With PET-OMat-S (machine-learned potential), we obtain for Cd$_{6}$ZnTe$_{7}$ (No. 160) a minimum optical phonon frequency ω$_{min}$ at the Γ point (imaginary modes negative) of 16.61 cm⁻¹.

Calculations on CdZn3Te4 (R3m) (+4.5% uniaxial strain along [11-20]) with r²SCAN yield a minimum optical phonon frequency ω$_{min}$ at the Γ point (imaginary modes negative) of 28.18 cm⁻¹.

With PET-OMAD-S (machine-learned potential), we obtain for VZn$_{2}$Al (No. 123) (on the lattice of NbZn2Al) a minimum optical phonon frequency ω$_{min}$ at the Γ point (imaginary modes negative) of 144.3 cm⁻¹.

Calculations on CaAuSb (No. 186) (+2.4% uniaxial strain along [1-100]) with r²SCAN yield a minimum optical phonon frequency ω$_{min}$ at the Γ point (imaginary modes negative) of 45.45 cm⁻¹.